DFT results

Compound & Space group & System & Method & Theoretical energy band gap [eV] & measured \\
\hline
zinc-blende BP & F-43m & -3% uniaxial strain along [111], other dimensions held & revPBE & 1.04 & unstrained BP (adamantine, F-43m): band gap = 2.0 eV (300 K) \\
Y2C3N6 & C2/m & - & HSE06 & 3.57 & - \\